Crystal; Method; Cell volume [Å³]; Number of atoms in the cell
cubic zirconium(III) nitride; rev-vdW-DF2; 96.03; 8